r2SCAN+D3(BJ) predicts that GeGaPSe (P3m1) has a formation enthalpy of -0.33 eV per atom.
r2SCAN+rVV10 gives Rb6HgO2 (P-31m) a ħω_p (intraband, unscreened) of 0.96 eV, a solar absorptance at zero transmittance of 72 %, a luminous transmittance T_lum for a 10 nm thin film of 80 % and a bandwidth of hyperbolic dispersion of 0.14 eV.
r2SCAN+rVV10 with HSE06 band edges predicts that rhombohedral CrCl₃(0001) on tetragonal AlInP₂(100) [zincblende (110)] has a barrier height for holes going from the film to the substrate of -2.50 eV and a barrier height for electrons going from the substrate to the film of -0.78 eV.
r2SCAN+rVV10 predicts that IrVTe4 (Pmn21) has a net spin moment of 0.00 μB per atom.
r2SCAN gives BaPdZnGa₂ (I4̄m2) a mean Bader charge on barium atoms of 1.26 e, a mean Bader charge on palladium atoms of -0.76 e, a mean Bader charge on zinc atoms of -0.16 e and a mean Bader charge on gallium atoms of -0.17 e.
HSE06 predicts that GaSiO₃ (P3̄1m) has a computed lowest direct bandgap of 5.52 eV.
r2SCAN+rVV10 gives AgBiSnS₄ (Imma) an energy spacing of the two uppermost valence bands of 0.13 eV.
EAM (force field) predicts that Pt₂Ag₃ (I4/mmm) has a volume of 15.7 Å³/atom.
r2SCAN+U predicts that MnSeO3 (P21/c) has a modulus of rigidity of 14.5 GPa, a modulus of elasticity of 38.3 GPa, a transverse contraction ratio of 0.33, a ρ of 4.03 g/cm3, an inverse volume compressibility of 29.9 GPa and an elastic anisotropy index Aᵁ of 5.6.
HSE06 predicts that the v_{V} defect in brannerite-type ZnV₂O₆ (remark: further charges may be stable) has a ZPL energy for electron capture by the 0 charge state of 2.37 eV and a Franck–Condon relaxation energy on electron trapping by the 0 charge state of 2.04 eV.
r2SCAN+rVV10 gives KGdTe₄ (P4/nbm) a K root mean square displacement (1D RMSD) at 0 K of 0.067 angstrom, a Gd root mean square displacement (1D RMSD) at 0 K of 0.037 angstrom and a Te root mean square displacement (1D RMSD) at 0 K of 0.042 angstrom.
r2SCAN predicts that MoN (P63/mmc) (at 600 K) has a 100 × F_cubic/F_harmonic at classical thermal displacements of 20, a four-phonon share of heat-carrying phonon scattering in per cent of 18 and a percentage contribution of tunneling to thermal conductivity of 3.
r2SCAN+U shifted to the HSE06 gap gives SrMg₁₄VO₁₆ (Pmmm) a computed absorption onset energy minus bandgap of 2.50 eV, a direct absorption edge (α = 10 μm⁻¹) of 6.29 eV, a direct absorption coefficient at 589 nm of 0.00 per μm and an ideal solar cell efficiency for a 0.5 μm thick absorber with direct absorption only of 0.4 %.
r2SCAN+D3(BJ) gives an atomically thin sheet of ordered In₀.₇₅Ga₀.₂₅Te₀.₅Se₀.₅ (Pm) (2 ML) an energy of cleavage of 0.25 J m⁻².
r2SCAN+rVV10 shifted to the HSE06 gap gives BaBi2S4 (P-6) a computed absorption onset energy minus bandgap of 0.09 eV, a direct absorption edge (α = 10 μm⁻¹) of 2.68 eV, a direct absorption coefficient at 589 nm of 2.7 per μm and an ideal solar cell efficiency for a 0.5 μm thick absorber with direct absorption only of 22.9 %.
r2SCAN+rVV10 with HSE06 band edges predicts that TiO₂(112) (I4₁/amd) on cubic SrTiO₃(100) has a barrier height for holes going from the film to the substrate of -0.332 eV and a barrier height for electrons going from the substrate to the film of -0.0753 eV. Measurements on the interface of SrTiO3 with TiO2 (anatase) find a valence band offset of 0.2 eV (TiO2's edge is the higher).
N12 predicts that CaAuMnSi₂ (I4̄m2) has a min. optical phonon freq. at Γ (imag. as negative) of 126.5 cm-1.
PET-OMAD-S (machine-learned potential) gives MgGa2SiAs4 (Ama2) a formation enthalpy of -0.25 eV per atom.
r2SCAN gives CaMg₄Cd₂ (P4₂/mnm) a ρ of 3.51 g/cm3, a decomposition energy ΔEd (compound minus competing phases) of 8 meV/atom, a cohesive energy of 1.73 eV per atom and a density of states at the Fermi level of 0.51 per eV per atom.
r2SCAN gives Li₂SnS₃ (C2/c) (remark: without LO-TO splitting) a highest Γ-point phonon frequency of 384 cm-1.
HSE06 predicts that GdHCl₂ (P6₃/mmc) has a computed lowest direct bandgap of 5.34 eV.
r2SCAN+rVV10 gives InSn3Sb (Imma) a bulk modulus B of 54 GPa.
r2SCAN predicts that CsYFe4As4 (P4/mmm) has a bulk modulus B of 53 GPa.
r2SCAN predicts that FeNi15Ge4 (P4/mmm) has an unscreened plasma frequency of 1.96 eV, a square root of the mean-square Fermi velocity of 1.89 ×10⁵ m/s, a ρ0 × λ of 31.0 ×10⁻¹⁶ Ω m², an ωp,min of 1.34 eV, a largest intraband plasma frequency of 2.21 eV and a product of bulk resistivity and mean free path (ρ0λ) along the optimal axis of 25.2 ×10⁻¹⁶ Ω m².